Calculated properties

| formula | symmetry | theory | result |
|---|---|---|---|
| Ba1 Np1 O5 Rb2 | Immm, No. 71 | r²SCAN | magnitude of the Np spin magnetic moment with spin-orbit coupling 0.93 Bohr magnetons |
| GdBiCuO4 | I4mm | r²SCAN+rVV10 | magnitude of the Gd spin magnetic moment with spin-orbit coupling 6.85 Bohr magnetons; magnitude of the Cu spin magnetic moment with spin-orbit coupling 0.48 Bohr magnetons |
| KNpVBr6 | P-31c | r²SCAN+U | magnitude of the Np spin magnetic moment with spin-orbit coupling 3.65 Bohr magnetons; magnitude of the V spin magnetic moment with spin-orbit coupling 2.61 Bohr magnetons; net spin moment with SOC 6.88 μB per formula unit |
| Au6 Mn1 Ti1 | C2/m, No. 12 | r²SCAN | magnitude of the Mn spin magnetic moment with spin-orbit coupling 4.34 Bohr magnetons; net spin moment with SOC 4.52 μB per formula unit |